DFT results

With r²SCAN50, we obtain for Ga$_7$InSe$_5$Te$_3$ in P3m1 (-1.5% (0001) biaxial strain) a calculated E$_g$^dir of 3.300 eV.
With DFT-r2SCAN, we obtain for MoOTa in C2 a magnetic moment per atom of 0.00 μB per atom.
With DFT-r2SCAN, we obtain for AlAu$_6$Cu$_2$ in C2/m a bulk resistivity times mean free path along the axis where the product is largest of 14.4 ×10⁻¹⁶ Ω m².
With DFT-HSE06, we obtain for Mg$_2$Sb$_2$Zn in Ibam a calculated band gap E$_g$ of 0.00 eV.
Calculations on Pd2Al in P63/mmc with DFT-PBEsol yield a bulk modulus K of 181 GPa.
Calculations on Mo2CrB6 in R-3m with DFT-r2SCAN yield a magnetic moment per atom of 0.00 μB per atom.
With DFT-r2SCAN, we obtain for AlBa$_2$FO$_3$ in P4/nmm a mean Bader atomic volume of barium of 22.4 Å^3, a mean Bader atomic volume of aluminum of 3.7 Å^3, a mean Bader atomic volume of oxygen of 13.9 Å^3 and a mean Bader atomic volume of fluorine of 15.6 Å^3.
Calculations on AlSi in P21/m with DFT (LDA) yield a calculated band gap E$_g$ of 0.00 eV.
Calculations on Cs4K2CuSi2O8 in P42/mnm with DFT-r2SCAN yield a magnetic moment per atom of 0.06 μB per atom.
Calculations on CaMg$_2$MnSe$_4$ in Fmmm with PBEsol+U yield a maximum spin magnetic moment on a single atom of 4.530 Bohr magnetons.
With MACE-MPA-0+D3(BJ) (machine-learned potential), we obtain for Al$_2$As$_3$In in Cc a Hill shear modulus of 28.80 GPa, an isotropic Young's modulus in the Voigt–Reuss–Hill (VRH) scheme of 76.78 GPa, a Poisson's ratio ν$_H$ in the Hill approximation of 0.333, a hardness (Vickers, empirical estimate) of 4.348 GPa, a polycrystalline longitudinal elastic wave velocity v$_l$ of 5.082 km/s and a transverse sound velocity v$_t$ of the polycrystalline aggregate of 2.542 km/s.
With r²SCAN+U, we obtain for CaCs$_4$F$_{12}$Mn$_3$ in Im-3m an electron density-of-states effective mass of 0.48 m0, an effective density of states at the conduction band edge at 300 K of 8.3e+18 cm^-3, an energy difference from the first conduction band to the next with the same spin of 0.64 eV, a hole effective mass of 8.1 m0, a valence-band density-of-states effective mass of 13 m0 and a valence band effective density of states N$_v$ at 300 K of 1.2e+21 cm^-3.
With DFT-r2SCAN, we obtain for Ni$_5$Ti$_6$Zn in C2/m an unscreened plasma frequency of 2.86 eV, a root-mean-square Fermi velocity of 2.42 ×10⁵ m/s, an electrical resistivity times electron MFP of 16.5 ×10⁻¹⁶ Ω m², an ω$_p$,min of 2.19 eV, a maximum plasma frequency of 3.59 eV and an electrical resistivity times electron mean free path (ρ·λ) for transport along the best axis of 11.7 ×10⁻¹⁶ Ω m².
Calculations on AgIrTe4 in P2/m with r²SCAN+rVV10 yield a bulk resistivity times mean free path along the axis where the product is largest of 98.1 ×10⁻¹⁶ Ω m².
With DFT-r2SCAN, we obtain for VAu in P4/nmm a mean ρ$_0$ × λ over crystal directions of 12.49 10⁻¹⁶ Ω m², a basal-plane ρλ of 9.969 10⁻¹⁶ Ω m² and a (ρλ)_c of 25.27 10⁻¹⁶ Ω m².
Calculations on Ag2SiTe3 in Cmc21 with HSE06+SOC yield an intrinsic conductivity per unit relaxation time (σ/τ) at T = 600 K of 7.1e-05 ×10¹⁸ per Ω m s and an intrinsic conductivity per unit relaxation time (σ/τ) at T = 900 K of 0.0058 ×10¹⁸ per Ω m s.